DFT results

Calculations on Nb2Ta2AsP3 (Cm) with AM05 (remark: doubtful: it includes the strain energy of another functional's geometry) yield an enthalpy of mixing ΔH_mix from the Cm end members Nb4AsP3 and Ta4AsP3 of 0.225 meV atom⁻¹.